rSCAN gives CdRhPdZn [F-43m] a unit cell volume (Z = 4) of 243.2 Å³. r²SCAN gives BeBa2As2 [Pnnm] a unit cell volume of 331.3 Å³ and a number of atoms in the cell of 10.